| compound | space group | method | constant-volume heat capacity (Cv, 50 K) [J/(mol K)] | constant-volume heat capacity (Cv, 100 K) [J/(mol K)] | constant-volume heat capacity (Cv, 200 K) [J/(mol K)] | constant-volume heat capacity (Cv, 298 K) [J/(mol K)] | constant-volume heat capacity (Cv, 600 K) [J/(mol K)] | constant-volume heat capacity (Cv, 1000 K) [J/(mol K)] |
|---|---|---|---|---|---|---|---|---|
| layered LiRhO2 | R-3m | DFT-r2SCAN | 6.4 | 25.2 | 59.2 | 76.8 | 93.2 | 97.2 |
| silver cobalt oxide (AgCoO2) | P6$_3$/mmc | r²SCAN+U | 11.2 | 28.0 | 55.2 | 72.8 | 91.2 | 96.4 |
| MgSnAsP | I2$_1$2$_1$2$_1$ | r²SCAN+rVV10 | 26.4 | 53.6 | 81.2 | 90.4 | 97.2 | 98.8 |
| AgIn5Se4S4 | P-42m | r²SCAN+rVV10 | 130 | 227 | 305 | 328 | 343 | 347 |